DFT results

Y2Ni2Sn (P4/mbm) by r2SCAN meta-GGA -> worst-axis ρ_0λ 23.6 ×10⁻¹⁶ Ω m²